Calculated properties

Calculations on the (001) surface of Gd2Ni2AlC [Immm] with r2SCAN yield an energy of dissociatively adsorbed CH$_4$ with adjacent fragments, using the r²SCAN functional of -0.62 eV and an E$_{ad}$ (intact CH$_4$, r2SCAN) of -0.16 eV. Calculations on a (103)-oriented Nd$_2$Ni$_4$GeP$_3$ surface [P4mm, no. 99] with r2SCAN (remark: on the second side of (103), nearest to Ni) yield an energy of dissociatively adsorbed CH$_4$ with adjacent fragments, using the r²SCAN functional of 0.76 eV.